orthorhombic Hf2Se3S [Pmn21, #31] / r²SCAN+rVV10 / √⟨u_a²⟩ of S at 298 K: 0.083 Å / root-mean-square displacement of sulfur atoms along b at 298 K: 0.089 Å / r.m.s. amplitude of thermal vibration of S along the c-axis at T = 298 K: 0.096 Å
orthorhombic Rb2PbO3 [Cmc21, #36] / r2SCAN / √⟨u_a²⟩ of Rb at 298 K: 0.136 Å / root-mean-square displacement of rubidium atoms along b at 298 K: 0.136 Å / r.m.s. amplitude of thermal vibration of Rb along the c-axis at T = 298 K: 0.152 Å / √⟨u_a²⟩ of Pb at 298 K: 0.112 Å / root-mean-square displacement of lead atoms along b at 298 K: 0.103 Å / r.m.s. amplitude of thermal vibration of Pb along the c-axis at T = 298 K: 0.081 Å
tetragonal BaCaMn2O5 [P4/mmm, #123] / r²SCAN+U / r.m.s. amplitude of thermal vibration of O along the c-axis at T = 298 K: 0.090 Å / root-mean-square displacement of oxygen perpendicular to the c axis at 298 K: 0.073 Å
trigonal ZnIrAsO6 [P-31c, #163] / r2SCAN / r.m.s. amplitude of thermal vibration of Zn along the c-axis at T = 298 K: 0.087 Å / root-mean-square displacement of zinc perpendicular to the c axis at 298 K: 0.083 Å / r.m.s. amplitude of thermal vibration of Ir along the c-axis at T = 298 K: 0.061 Å / root-mean-square displacement of iridium perpendicular to the c axis at 298 K: 0.054 Å / r.m.s. amplitude of thermal vibration of As along the c-axis at T = 298 K: 0.076 Å / root-mean-square displacement of arsenic perpendicular to the c axis at 298 K: 0.059 Å
tetragonal CdZnGe2P4 [I-4, #82] / r2SCAN / r.m.s. amplitude of thermal vibration of P along the c-axis at T = 298 K: 0.086 Å / root-mean-square displacement of phosphorus perpendicular to the c axis at 298 K: 0.085 Å
orthorhombic YGaSi [Imma, #74] / r2SCAN / √⟨u_a²⟩ of Y at 298 K: 0.077 Å / root-mean-square displacement of yttrium atoms along b at 298 K: 0.074 Å / r.m.s. amplitude of thermal vibration of Y along the c-axis at T = 298 K: 0.077 Å / √⟨u_a²⟩ of Ga at 298 K: 0.141 Å / root-mean-square displacement of gallium atoms along b at 298 K: 0.073 Å / r.m.s. amplitude of thermal vibration of Ga along the c-axis at T = 298 K: 0.071 Å
orthorhombic Sr3BiO3Cl3 [Pnma, #62] / r2SCAN / √⟨u_a²⟩ of O at 298 K: 0.105 Å / root-mean-square displacement of oxygen atoms along b at 298 K: 0.102 Å / r.m.s. amplitude of thermal vibration of O along the c-axis at T = 298 K: 0.127 Å / √⟨u_a²⟩ of Cl at 298 K: 0.141 Å / root-mean-square displacement of chlorine atoms along b at 298 K: 0.146 Å / r.m.s. amplitude of thermal vibration of Cl along the c-axis at T = 298 K: 0.136 Å
orthorhombic BaLaGaO4 [P212121, #19] / r2SCAN / √⟨u_a²⟩ of Ga at 298 K: 0.068 Å / root-mean-square displacement of gallium atoms along b at 298 K: 0.075 Å / r.m.s. amplitude of thermal vibration of Ga along the c-axis at T = 298 K: 0.066 Å / √⟨u_a²⟩ of O at 298 K: 0.099 Å / root-mean-square displacement of oxygen atoms along b at 298 K: 0.104 Å / r.m.s. amplitude of thermal vibration of O along the c-axis at T = 298 K: 0.100 Å
HfSnO4 [I41md] / r2SCAN / r.m.s. amplitude of thermal vibration of Hf along the c-axis at T = 298 K: 0.052 Å / root-mean-square displacement of hafnium perpendicular to the c axis at 298 K: 0.064 Å / r.m.s. amplitude of thermal vibration of Sn along the c-axis at T = 298 K: 0.049 Å / root-mean-square displacement of tin perpendicular to the c axis at 298 K: 0.058 Å / r.m.s. amplitude of thermal vibration of O along the c-axis at T = 298 K: 0.065 Å / root-mean-square displacement of oxygen perpendicular to the c axis at 298 K: 0.078 Å
triclinic ZnC6H2O4N2·2H2O [P-1, #2] / r²SCAN+rVV10 / √⟨u_a²⟩ of O at 298 K: 0.133 Å / root-mean-square displacement of oxygen atoms along b at 298 K: 0.125 Å / r.m.s. amplitude of thermal vibration of O along the c-axis at T = 298 K: 0.121 Å / √⟨u_a²⟩ of N at 298 K: 0.116 Å / root-mean-square displacement of nitrogen atoms along b at 298 K: 0.108 Å / r.m.s. amplitude of thermal vibration of N along the c-axis at T = 298 K: 0.083 Å
BaSr2Ca2F10 [I4/mmm] / r2SCAN / r.m.s. amplitude of thermal vibration of Ba along the c-axis at T = 298 K: 0.080 Å / root-mean-square displacement of barium perpendicular to the c axis at 298 K: 0.085 Å / r.m.s. amplitude of thermal vibration of Sr along the c-axis at T = 298 K: 0.081 Å / root-mean-square displacement of strontium perpendicular to the c axis at 298 K: 0.081 Å / r.m.s. amplitude of thermal vibration of Ca along the c-axis at T = 298 K: 0.087 Å / root-mean-square displacement of calcium perpendicular to the c axis at 298 K: 0.088 Å
monoclinic AgInGa4Te8 [C2, #5] / r²SCAN+rVV10 / √⟨u_a²⟩ of Ag at 298 K: 0.156 Å / root-mean-square displacement of silver atoms along b at 298 K: 0.153 Å / r.m.s. amplitude of thermal vibration of Ag along the c-axis at T = 298 K: 0.152 Å / √⟨u_a²⟩ of In at 298 K: 0.118 Å / root-mean-square displacement of indium atoms along b at 298 K: 0.129 Å / r.m.s. amplitude of thermal vibration of In along the c-axis at T = 298 K: 0.118 Å